According to r²SCAN+rVV10, MgTe [Pmmn] (at 300 K) has a median free path (heat carriers) of 19 nm, a median speed (heat carriers) of 1.4 km/s and a median lifetime (heat carriers) of 15 ps.
According to r2SCAN meta-GGA, Mg2N3Nb [C2/c] (at 300 K) has a median free path (heat carriers) of 110 nm, a median speed (heat carriers) of 4.3 km/s and a median lifetime (heat carriers) of 24 ps.
At the r2SCAN meta-GGA level, PScTa [Pnma] (at 600 K) shows a median free path (heat carriers) of 39 nm, a median speed (heat carriers) of 3.1 km/s and a median lifetime (heat carriers) of 10 ps.
According to r2SCAN meta-GGA, SbBO4 [I41/amd] (at 300 K) has a median free path (heat carriers) of 73 nm, a median speed (heat carriers) of 4.3 km/s and a median lifetime (heat carriers) of 17 ps.
At the r²SCAN+rVV10 level, As4CdGa2Sn [I-42m] (at 300 K) shows a median free path (heat carriers) of 190 nm, a median speed (heat carriers) of 2.3 km/s and a median lifetime (heat carriers) of 82 ps.
According to r2SCAN meta-GGA, As4CdGa4Se [R3m] (at 300 K) has a median free path (heat carriers) of 58 nm, a median speed (heat carriers) of 2.1 km/s and a median lifetime (heat carriers) of 28 ps.
At the r²SCAN+rVV10 level, SnTe4Zn2 [P-42m] (at 600 K) shows a median free path (heat carriers) of 31 nm, a median speed (heat carriers) of 1.6 km/s and a median lifetime (heat carriers) of 17 ps.
According to r2SCAN meta-GGA, C49 titanium disilicide (at 300 K) has a median free path (heat carriers) of 36 nm, a median speed (heat carriers) of 3.9 km/s and a median lifetime (heat carriers) of 9.4 ps.